Calculated properties

| Compound | Space group | Method | Result |
|---|---|---|---|
| GdCrRuB₆ | Imm2 | r2SCAN | volume of the unit cell 173.5 Å³; number of formula units Z 2 |
| CaFeC₂ | Amm2 | r2SCAN | volume of the unit cell 105.1 Å³; number of formula units Z 2; volume per atom 13.14 Å³ |
| NaBP₂O₇ | Pcca | r2SCAN | cell volume V (44 atoms) 621.7 Å³ |
| CuFeO2 | I-42d | r2SCAN+U | unit cell volume 190.2 Å³; number of formula units Z 4 |